Simulation summary

formula; space group; case; experiment; theory; remark; result
K2Na3Br5; C2/m; -; -; DFT (LDA); -; calculated min. direct gap 3.664 eV
Ba6Nb2O11; P1; -; -; DFT-r2SCAN; signs depend on the cell's orientation; "piezoelectric modulus e11 0.15 C m⁻²; piezoelectric modulus e12 -0.09 C m⁻²; piezoelectric modulus e13 -0.01 C m⁻²; piezoelectric modulus e14 0.00 C m⁻²; piezoelectric modulus e15 0.03 C m⁻²; piezoelectric modulus e16 0.09 C m⁻²"
Mg2Ga2Se5; P-3m1; -; -; r2SCAN with spin–orbit coupling; The undoped crystal's own electrons and holes change the coefficient by 10 μV/K or more up to 10¹⁸ per cm³ at 900 K, and the second set's often at heavier doping and lower temperature too. Those values hang on the gap, and on giving electrons and holes the same relaxation time. r2SCAN usually makes a gap too narrow. HSE06 gives these bands a gap of 1.24 eV; "Seebeck coefficient α at 600 K without doping -578 μV K⁻¹; Seebeck coefficient α at 900 K without doping -403 μV K⁻¹"
NaCl·2H2O; P2_1/c; -; -; r2SCAN with spin–orbit coupling; -; "valence-band spin-splitting energy 0.00 meV; spin-splitting parameter α of the valence band 0.00 eV Å; conduction-band spin splitting Δc 0.00 meV; spin-splitting coefficient αCB 0.00 eV Å"
HfZrO4; Pc; V_O-H_i complex, modeled as an ordered alloy; -; DFT-r2SCAN; the atom fills the vacancy; association energy (V_O^× + H_i^• → (V_O-H_i)^•, > 0 is attractive) 2.62 eV
Mn2PdO6; C2/m; -; -; r2SCAN+U+rVV10 and HSE06; -; static relative permittivity 13.4
Fe3Pt; I4/mmm; -; -; DFT-r2SCAN; -; bandgap calculated with spin–orbit coupling (SOC) 0.00 eV
BeCd2SeTe2; I-4m2; (100) surface plane, film thickness 6.4 Å; -; MS0; -; surface energy 0.33 J/m^2
Sr3Au2Zn3; Cmcm; -; -; DFT-r2SCAN; -; "spectral extent of optical hyperbolicity 0.00 eV; mean imaginary part of the interband dielectric function from 800 to 2500 nm 41"
Bi5Sb7; Cm; (010) surface plane, film thickness 13.2 Å; -; DFT-r2SCAN; -; "⟨dNN⟩ 2.935 Å; height difference between the highest and lowest nuclei in the film 11.29 Å"
D022 TaAl3; I4/mmm; -; band gap 0 eV (metallic, no gap); DFT-PBEsol; -; calculated band gap 0.00 eV
Pmn21 Cu2HgSiSe4(110) on P-1 HfZrO4(101) [baddeleyite (-101)]; -; -; -; r2SCAN+rVV10; -; "separation work 0.55 J/m^2; shortest film–substrate distance 1.95 Å; interfacial dipole energy -0.06 eV"
Ti6Ir7Al16; Fm-3m; Ni substituting for Al (13-fold site), 1 in 16; -; DFT-HSE06; -; density of states within about 0.4 eV of the Fermi energy 0.441 states/eV per atom
Y3TaO7; C222_1; electrons as charge carriers; -; r2SCAN with spin–orbit coupling; -; "peak thermoelectric power factor per relaxation time at 300 K 8.7 ×10¹⁰ W/(m K² s); peak thermoelectric power factor per relaxation time at 600 K 18 ×10¹⁰ W/(m K² s); peak thermoelectric power factor per relaxation time at 900 K 22 ×10¹⁰ W/(m K² s)"
Sr2SnSb2; P4/mbm; -; -; r2SCAN+rVV10; -; enthalpy of formation -0.83 eV/atom
Cr2AmF12; P-1; -; -; r2SCAN+U+rVV10; -; "energy above the convex hull 45 meV per atom; calculated density 4.92 g/cm3; ΔHf (incl. SOC) -2.889 eV/atom"